Simulation summary

## LiCuO2 (space group P21/c)
r2SCAN+U+rVV10, harmonic, at constant volume results
C_V at 298 K (harmonic, r²SCAN+U): 74.8 J/(mol K)

## rhombohedral Ra2SrMoO6 (space group #148)
r2SCAN+U, harmonic, at constant volume results
C_V at 298 K (harmonic, r²SCAN+U): 209 J/(mol K)

## hexagonal Cs2Mo4O13 (space group #173)
r2SCAN+U, harmonic, at constant volume results
C_V at 298 K (harmonic, r²SCAN+U): 357 J/(mol K)

## rhombohedral CuNbO3 (space group #161)
r2SCAN+U, harmonic, at constant volume results
C_V at 298 K (harmonic, r²SCAN+U): 100.5 J/(mol K)